Simulation summary

We ran vdW-DF on AlGaPtRu in No. 216 and found that its cell volume is 238.2 Å³ and its number of formula units Z is 4.
When AlB2-type B2Mn in No. 191 is calculated with DFT-PBEsol (remark: not the ground state), the unit cell volume (Z = 1) is 22.01 Å³.
We ran DFT-PBEsol on Cl2KNa in No. 123 and found that its cell volume is 106.0 Å³, its number of atoms in the cell is 4 and its volume per atom is 26.49 Å³.
When Au2Ga2SbBi3 in Pm is calculated with DFT-PBEsol, the volume of the unit cell is 198.2 Å³, the number of atoms in the cell is 8 and the volume per atom is 24.77 Å³.
When In2Al4As3P3 in P3m1 is calculated with PET-OMAD-S+D3(BJ) (machine-learned potential), the volume of the conventional unit cell (12 atoms) is 271.3 Å³.
When LuPd2Sn in No. 225 is calculated with DFT (LDA), the cell volume is 281.3 Å³ and the number of formula units Z is 4.
We ran MACE-MPA-0 (machine-learned potential) on O12PbSe4Sn in No. 2 and found that its conventional cell volume is 304.3 Å³, its number of formula units Z is 1 and its volume per atom is 16.91 Å³.
When L12 GeNi3 in No. 221 is calculated with PET-OMAD-S (machine-learned potential), the conventional cell volume (4 atoms) is 43.73 Å³.